According to r2SCAN+rVV10 with HSE06 band edges, In on Ag's site in chalcopyrite AgInSe2 (I-42d) (in the growth that favours it most) (remark: further charges may be stable) has a formation energy with Fermi level in mid gap of 0.21 eV.

According to r2SCAN with HSE06 band edges, Si on C's site in Mg2C3 (Pnnm) (site 4g at 0.21 0.88 0, in the growth that favours it most) has a formation energy with Fermi level in mid gap of 2.85 eV.

According to r2SCAN+rVV10 with HSE06 band edges, a substitutional Cr impurity at the Si site in orthorhombic SiS₂ (in the growth that favours it most) has a formation energy with Fermi level in mid gap of 1.55 eV.

At the r2SCAN with HSE06 band edges level, a native Si interstitial in X1-La₂SiO₅ (in the growth that favours it most) (remark: further charges may be stable) shows a formation energy with Fermi level in mid gap of 1.75 eV.